Simulation summary

r2SCAN meta-GGA gives Ca3SnF2 (space group Cmcm, #63) an electronic permittivity of 9.12, an ionic permittivity of 12.5, a refractive index of 3.02, a birefringence of 0.576, a reflectance below the gap of 0.253 and an electronic polarisability of 23.9 Å³ per formula unit. HSE06 hybrid DFT predicts that (O2)ZrF5 (space group Cmmm) has an electronic permittivity of 3.87, a refractive index of 1.97, a birefringence of 0.956, a reflectance below the gap of 0.106 and an electronic polarisability of 13.0 Å³ per formula unit. HSE06 hybrid DFT gives TiMnCoSi (space group F-43m) an electronic permittivity of 20.4, a refractive index of 4.51, a birefringence of 0.000, a reflectance below the gap of 0.406 and an electronic polarisability of 9.46 Å³ per formula unit. r²SCAN and HSE06 predicts that Ca2Ru2O7 (space group Ima2) has an electronic permittivity of 7.44, an ionic permittivity of 29.1, a refractive index of 2.73, a birefringence of 0.228, a reflectance below the gap of 0.215 and an electronic polarisability of 21.7 Å³ per formula unit. HSE06 hybrid DFT gives SrGeS2 (space group Pm, #6) an electronic permittivity of 7.44, a refractive index of 2.73, a birefringence of 0.543, a reflectance below the gap of 0.215 and an electronic polarisability of 15.3 Å³ per formula unit. r2SCAN meta-GGA gives Zn2GeSiN4 (space group P21) an electronic permittivity of 5.11, an ionic permittivity of 4.57, a refractive index of 2.26, a birefringence of 0.026, a reflectance below the gap of 0.150 and an electronic polarisability of 11.9 Å³ per formula unit. r²SCAN and r²SCAN+rVV10 gives WMo2S6 (space group P3m1, #156) an electronic permittivity of 10.8, an ionic permittivity of 0.06, a refractive index of 3.29, a birefringence of 1.484, a reflectance below the gap of 0.285 and an electronic polarisability of 30.7 Å³ per formula unit. HSE06 hybrid DFT predicts that Y3MgAlS7 (space group P63, #173) has an electronic permittivity of 5.85, a refractive index of 2.42, a birefringence of 0.000, a reflectance below the gap of 0.172 and an electronic polarisability of 37.0 Å³ per formula unit. HSE06 hybrid DFT predicts that Sr2MnHfO6 (space group C2/m, #12) has an electronic permittivity of 4.90, a refractive index of 2.21, a birefringence of 0.006, a reflectance below the gap of 0.142 and an electronic polarisability of 16.5 Å³ per formula unit. r²SCAN+U and HSE06 gives TiVO4 (space group Cm, #8) an electronic permittivity of 5.42, an ionic permittivity of 21.0, a refractive index of 2.33, a birefringence of 0.274, a reflectance below the gap of 0.159 and an electronic polarisability of 9.64 Å³ per formula unit. r2SCAN meta-GGA gives KSb(PO4)2 (space group R-3, #148) an electronic permittivity of 2.63, an ionic permittivity of 4.55, a refractive index of 1.62, a birefringence of 0.024, a reflectance below the gap of 0.056 and an electronic polarisability of 14.1 Å³ per formula unit. HSE06 hybrid DFT predicts that Bi2SnO5 (space group Pnma, #62) has an electronic permittivity of 5.05, a refractive index of 2.25, a birefringence of 0.235, a reflectance below the gap of 0.148 and an electronic polarisability of 16.8 Å³ per formula unit. r²SCAN+U and HSE06 predicts that Sr6Mn5O15 (space group R32, #155) has an electronic permittivity of 4.29, an ionic permittivity of 12.4, a refractive index of 2.07, a birefringence of 0.324, a reflectance below the gap of 0.122 and an electronic polarisability of 41.8 Å³ per formula unit. HSE06 hybrid DFT gives LiNi(SO4)F (space group P-1) an electronic permittivity of 2.58, a refractive index of 1.61, a birefringence of 0.038, a reflectance below the gap of 0.054 and an electronic polarisability of 7.12 Å³ per formula unit. HSE06 hybrid DFT predicts that La3PSe6 (space group Cmc21, #36) has an electronic permittivity of 6.48, a refractive index of 2.55, a birefringence of 0.064, a reflectance below the gap of 0.190 and an electronic polarisability of 46.6 Å³ per formula unit. HSE06 hybrid DFT gives Ca3AlN3 (space group P21/c, #14) an electronic permittivity of 4.96, a refractive index of 2.23, a birefringence of 0.031, a reflectance below the gap of 0.145 and an electronic polarisability of 13.8 Å³ per formula unit.